InAgCu₄ in No. 65 by PBEsol -> cell volume (12 atoms) 164.9 Å³
ScNbMnCo in P4mm by LDA -> cell volume 55.56 Å³, number of atoms in the cell 4, volume per atom 13.89 Å³
Pt₂LaB in No. 180 by r2SCAN -> cell volume 213.0 Å³, number of atoms in the cell 12
antifluorite Na₂Se by PET-OMat-S (machine-learned potential) -> cell volume (12 atoms) 322.1 Å³, volume per atom 26.84 Å³
CuAuSe4 in P21/m by r2SCAN -> cell volume 271.2 Å³, number of atoms in the cell 12
La2CuGe in Fm-3m by r2SCAN -> cell volume (16 atoms) 407.7 Å³
rock salt YN in No. 225 by PET-OMat-S (machine-learned potential) -> cell volume 117.9 Å³, number of formula units Z 4
Ga₅Ir₂ in No. 15 by HSE06 -> cell volume 453.7 Å³, number of formula units Z 4
PbSb2S4 in R-3m by rev-vdW-DF2 -> cell volume (hexagonal axes) 533.3 Å³, number of formula units Z 3, volume per atom 25.40 Å³
Zn₃Au₂Sr₂Si₃ in No. 5 by HSE12+SOC -> cell volume (Z = 2) 401.9 Å³, volume per atom 20.09 Å³
TaWGe₂Si₂ in No. 123 by PBEsol -> cell volume 87.43 Å³, number of formula units Z 1, volume per atom 14.57 Å³
GaMgBiS₄ in No. 126 by r2SCAN+rVV10 -> cell volume (Z = 4) 633.9 Å³
TiCa₁₅Sr₈Sb₁₆ in No. 8 by HSEsol -> cell volume (80 atoms) 2800 Å³, volume per atom 35.00 Å³
wurtzite ZnO by r2SCAN -> cell volume (4 atoms) 47.40 Å³, volume per atom 11.85 Å³
C₂Cl₂FNS in No. 19 by HSE06+D3 -> cell volume 585.1 Å³, number of formula units Z 4, volume per atom 20.90 Å³
GaIn₄Te₃Se₂ in No. 160 by PET-MAD-S 1.6 (machine-learned potential) -> cell volume (hexagonal axes, 30 atoms) 822.5 Å³, volume per atom 27.42 Å³
Mo2O2ICl7 in P1 by r2SCAN+rVV10 -> cell volume 289.7 Å³, number of formula units Z 1
Ti₂SiO₆ in No. 5 by HSE06 -> cell volume 370.6 Å³, number of formula units Z 2, volume per atom 20.59 Å³
Zr₅CsN₆ in No. 194 by r2SCAN+rVV10 -> cell volume 328.6 Å³, number of formula units Z 2
Pd2CuAu in R-3m by r2SCAN -> cell volume (hexagonal axes) 178.0 Å³, number of formula units Z 3
TiHf2S6 in P-31m by r2SCAN+rVV10 -> cell volume 191.5 Å³, number of formula units Z 1, volume per atom 21.28 Å³
Al₃LaCaO₇ in No. 4 by r2SCAN -> cell volume 313.9 Å³, number of formula units Z 2
SrRaSTe in No. 160 by MS-B86bl -> cell volume (hexagonal axes, Z = 3) 450.9 Å³
Ta₂SrBa₃O₉ in No. 164 by r2SCAN+rVV10 -> cell volume (Z = 1) 229.9 Å³, volume per atom 15.33 Å³